Simulation summary

When Ta2SbSe2 (space group P21/m, no. 11) is calculated with r²SCAN+D3, the cell volume V is 210.9 Å³ and the number of atoms in the cell is 10. When Pb4SnSe5 (space group R-3m) is calculated with GGA-PBEsol, the cell volume V (hexagonal axes) is 839.6 Å³ and the number of atoms in the cell is 30.